At the r2SCAN level, V2Mn3Al [P4/mmm] shows an energy above hull of 28 meV/atom, a cohesive energy of 4.06 eV/atom, a states at Fermi level of 0.43 per eV per atom, an unenhanced Sommerfeld coefficient of 6.06 mJ/(mol K²) and a density of 5.89 g/cm³.